Computed values

| compound | space group | method | result |
|---|---|---|---|
| Ca2Re2Si2B | I4/mmm | DFT-r2SCAN | cell volume V (Z = 2) 258.3 Å³ |
| monoclinic Au2F3Ta | P2_1/m, #11 | DFT-r2SCAN | unit cell volume 1030 Å³; number of formula units Z 10 |